DFT results

compound  space group  case  functional  result
Zr$_{3}$Zn$_{3}$C  #227  -  r2SCAN meta-GGA  rms displacement along one axis at 0 K (Zr) 0.035 Å; rms displacement along one axis at 0 K (Zn) 0.043 Å; rms displacement along one axis at 0 K (C) 0.055 Å
(0 0 1) Ba$_{3}$Pt$_{4}$In$_{4}$ surface  #71  top layer half a plane of BaPt$_{2}$, then Ba  r2SCAN meta-GGA  work function 2.93 eV